Computed values

Be₂C (Fm3̄m)
functional: r2SCAN-L
calculated smallest direct band-gap energy E_g,dir: 4.29 eV

Si₂ON₂ (Cmc2₁)
functional: HSE06
calculated smallest direct band-gap energy E_g,dir: 6.63 eV

Nb₂AcRbO₇ (P4/mmm)
functional: HSE06
calculated smallest direct band-gap energy E_g,dir: 3.33 eV
calculated E_gap with SO coupling: 2.99 eV
calculated direct band gap with SOC: 3.17 eV

AuPaP₂O₈ (C2/m)
functional: r²SCAN
calculated smallest direct band-gap energy E_g,dir: 1.66 eV
calculated E_gap with SO coupling: 1.27 eV